First-principles data

When K2Al2S3Te (C2) (on the lattice of Ag2Al2S3Te) is calculated with HSE06 hybrid DFT, the calculated minimum direct band gap is 4.107 eV and the mh* (harmonic average over directions) is 0.831 mₑ.
When Ag3P11 (Cm) (+2% biaxial strain in the (100) plane) is calculated with r2SCANh, the calculated minimum direct band gap is 1.892 eV and the median photon energy hν for optical transitions is 4.820 eV.
We ran r2SCAN meta-GGA on AgAlSe2 (I-42d) (on the lattice of AgAlS2) and found that its calculated minimum direct band gap is 2.314 eV. Measurements on unstrained AgAlSe2 (chalcopyrite, I-42d) find a band gap of 2.55 eV.
We ran DD-r2SCANH on MgGa2S4 (P-42m) and found that its calculated minimum direct band gap is 3.952 eV.
When ZnY2SiN4 (I-42m) (on the lattice of ZnY2GeN4) is calculated with GW (G0W0 from r2SCAN), the calculated minimum direct band gap is 2.666 eV.
We ran HSE12s on HfPt2S4Se2 (P-3m1) (on the lattice of HfSn2S4Se2) and found that its calculated minimum direct band gap is 1.802 eV.
We ran r2SCAN meta-GGA on AlGa3S4I4 (Cm) and found that its calculated minimum direct band gap is 1.627 eV.
When RbVBr6 (F-43m) is calculated with r2SCAN meta-GGA, the calculated minimum direct band gap is 0.475 eV.